We ran DFT-r2SCAN on As1 Ge1 Ni2 Sr1 in I4mm and found that its shear modulus is 38.8 GPa, its Young's modulus is 99.1 GPa, its Poisson ratio is 0.28, its density is 6.61 g/cm³, its hydrostatic bulk modulus is 69.5 GPa and its universal anisotropy index is 0.80.
When hole carriers in Ba2 Ca1 S3 in P-3m1 is calculated with HSE06 + SOC, the highest power factor over relaxation time (300 K) is 10 ×10¹⁰ W/(m K² s), the highest power factor over relaxation time (600 K) is 32 ×10¹⁰ W/(m K² s) and the highest power factor over relaxation time (900 K) is 49 ×10¹⁰ W/(m K² s).